DFT results

r2SCAN+rVV10 with HSE06 band edges gives a HoHg(100) contact on magnesium oxide (100) (remark: this method failed a lab check: a barrier's change between two metals on one substrate; 4f levels left out) a φBn of 1.62 eV and a φBp of 5.07 eV.
r2SCAN+rVV10 with HSE06 band edges predicts that Fm-3m Ag(111) on R-3 MgPSe3(0001) (remark: this method failed a lab check: a barrier's change between two metals on one substrate) has a φBn of 0.419 eV and a φBp of 2.58 eV.